| Crystal | Symmetry | Theory | Volume of the conventional unit cell (hexagonal axes, 42 atoms) [Å³] |
|---|---|---|---|
| Pb(OH)3 | R3, #146 | r2SCAN+rVV10 | 445.6 |